crystal & symmetry & functional & λ$_{dip}$ (reflectance) [nm] & reflectance at the dip minimum [%] \\
\hline
Sc-Pd-Zn compound ScPdZn & P$\bar{6}$2m & r²SCAN & 400 & 42 \\
SrZn2AlGe & I4mm & r²SCAN & 610 & 46 \\
Y$_{3}$SbSe$_{2}$ & Immm & r2SCAN+rVV10 & 630 & 13 \\
Ta-Co-Zn compound TaCoZn$_{2}$ & P4mm & r²SCAN & 480 & 43 \\
Ti-Mn-Co compound Ti$_{4}$Mn$_{3}$Co & Pmmm & r²SCAN & 480 & 46 \\
Ca-Al-Sn compound Ca$_{5}$Al$_{5}$Sn & P$\bar{6}$m2 & r²SCAN & 650 & 53 \\
Nb-Co-Au compound NbCo$_{4}$Au & F$\bar{4}$3m & r²SCAN & 530 & 55 \\
Y4SiS3 & I4/mmm & r²SCAN & 690 & 24 \\
Sr-La-In compound SrLaIn & P3m1 & r²SCAN & 390 & 41 \\
Nb-Pd-Cu compound Nb$_{2}$PdCu & P4/mmm & r²SCAN & 400 & 47 \\
EuNi2B2C & I4/mmm & r²SCAN & 570 & 49 \\
platinum indium sulfide (Pt$_{2}$InS$_{3}$) & P$\bar{3}$m1 & r²SCAN & 650 & 30 \\
strontium magnesium iridium germanide (Sr$_{2}$MgIr$_{4}$Ge$_{3}$) & P$\bar{4}$m2 & r²SCAN & 510 & 49 \\
Sc-Cu-Ga compound ScCu$_{2}$Ga$_{2}$ & Immm & r²SCAN & 420 & 43 \\
magnesium manganese phosphide (MgMn$_{4}$P$_{2}$) & Cmmm & r²SCAN & 510 & 39 \\
HfTe$_{2}$ (hafnium ditelluride) & R$\bar{3}$m & r2SCAN+rVV10 & 440 & 20 \\
Y-Pd-Zn compound YPd$_{2}$Zn$_{2}$ & P2$_{1}$/m & r²SCAN & 440 & 41 \\
Ca-Ni compound CaNi & Pnma & r²SCAN & 620 & 48 \\
Sc-Ru-Ga compound ScRu$_{3}$Ga$_{4}$ & Pmma & r²SCAN & 400 & 39 \\
GaInCu$_{2}$Pd$_{2}$Ti$_{2}$ & P$\bar{4}$m2 & r²SCAN & 520 & 38 \\
strontium gold silicide (SrAu$_{2}$Si$_{2}$) & I4/mmm & r²SCAN & 560 & 40 \\
barium tin sulfide (Ba$_{2}$Sn$_{2}$S$_{5}$) & C2/m & r2SCAN+rVV10 & 390 & 20 \\
Ti-Co-Cu compound Ti$_{2}$CoCu & P4/mmm & r²SCAN & 610 & 44 \\
Sc-Zn-In compound Sc$_{2}$Zn$_{3}$In$_{3}$ & P$\bar{6}$m2 & r²SCAN & 430 & 50 \\
Li3DySb2 & P-3m1 & r²SCAN & 470 & 37 \\
C14 Laves phase Mg$_{2}$Dy & - & r²SCAN & 550 & 47 \\
potassium gallium antimonide (KGaSb) & Pmmn & r2SCAN+rVV10 & 390 & 36 \\
Sr-Zn-Ga compound SrZn$_{5}$Ga$_{7}$ & Imm2 & r²SCAN & 500 & 79 \\
hafnium gold boride (HfAuB) & Cmcm & r²SCAN & 450 & 43 \\
vanadium tungsten germanide (V$_{6}$WGe) & Amm2 & r²SCAN & 520 & 51 \\
Tb-Rh-In compound TbRhIn & P$\bar{6}$2m & r²SCAN & 610 & 45 \\
La$_{2}$ON & R$\bar{3}$m & r²SCAN & 550 & 1 \\